DFT results

LiGaSe2 (Pna2_1, #33) / DFT-r2SCAN / mean vibrational wavenumber of the Li sublattice: 319 cm^-1 / mean vibrational wavenumber of the Ga sublattice: 177 cm^-1 / mean vibrational wavenumber of the Se sublattice: 142 cm^-1